First-principles data

Compound; Symmetry; Method; Sommerfeld coefficient γ [mJ/(mol K²)]
CoCN2; P63/mmc; PBEsol+DMFT; 4.584